{"formula": "LiBr3·2H2O", "sg": "P2/m", "xc": "QSGW", "QSGW direct band gap [eV]": 5.28}